DFT results

| formula | space group | experimental value | method | result |
|---|---|---|---|---|
| L12 LaTl₃ | Pm3̄m | - | r2SCAN | rigidity modulus 21.6 GPa; elastic modulus (E) 56.6 GPa; Poisson's ratio (μ) 0.31; density 10.9 g/cm3; bulk modulus 50.4 GPa; universal anisotropy factor AU 0.16 |
| trigonal Ag₅MgSbO₆ | P3̄1c | - | r2SCAN | rigidity modulus 34.5 GPa; elastic modulus (E) 94.9 GPa; Poisson's ratio (μ) 0.37; density 7.49 g/cm3; bulk modulus 124 GPa; universal anisotropy factor AU 2.8 |
| tetragonal Sc₂Mo₃GeB₂ | I4̄2m | - | r2SCAN | rigidity modulus 114 GPa; elastic modulus (E) 278 GPa |
| Cr3Nb5Se20 | Pm | - | r2SCAN+rVV10 | rigidity modulus 26.3 GPa; elastic modulus (E) 64.8 GPa; Poisson's ratio (μ) 0.23; density 5.93 g/cm3; bulk modulus 36.7 GPa; universal anisotropy factor AU 1.3 |
| monoclinic CaGa₂O₄ (calcium gallate) | P2₁ | - | r2SCAN | rigidity modulus 39 GPa; elastic modulus (E) 95 GPa |
| Pt3Bi2S2 | I213 | - | r2SCAN | rigidity modulus 13 GPa; elastic modulus (E) 36 GPa |
| monoclinic CaZnSiO₄·H₂O | Cc | density 3.3 g/cm³ (clinohedrite, single crystal) | r2SCAN | rigidity modulus 46.5 GPa; elastic modulus (E) 120 GPa; Poisson's ratio (μ) 0.29; density 3.35 g/cm3; bulk modulus 95.2 GPa; universal anisotropy factor AU 0.27 |
| monoclinic CsHg₂Br₅ | P2₁/m | - | r2SCAN+rVV10 | rigidity modulus 6.2 GPa; elastic modulus (E) 16.6 GPa; Poisson's ratio (μ) 0.33; density 5.75 g/cm3; bulk modulus 16.0 GPa; universal anisotropy factor AU 0.60 |
| La8SiSb5 | I-4 | - | r2SCAN+rVV10 | rigidity modulus 29.5 GPa; elastic modulus (E) 75.9 GPa; Poisson's ratio (μ) 0.28; density 6.53 g/cm3; bulk modulus 58.6 GPa; universal anisotropy factor AU 0.27 |
| Sc5S2 | C2/c | - | r2SCAN | rigidity modulus 28.2 GPa; elastic modulus (E) 75.3 GPa; Poisson's ratio (μ) 0.34; density 3.38 g/cm3; bulk modulus 75.2 GPa; universal anisotropy factor AU 6.3 |
| trigonal BiSb₂Te₃ | P3̄m1 | - | r2SCAN+rVV10 | rigidity modulus 20.9 GPa; elastic modulus (E) 51.7 GPa; Poisson's ratio (μ) 0.24; density 6.95 g/cm3; bulk modulus 30.3 GPa; universal anisotropy factor AU 2.1 |
| K5AgI4 | I4/mmm | - | r2SCAN | rigidity modulus 6 GPa; elastic modulus (E) 16 GPa |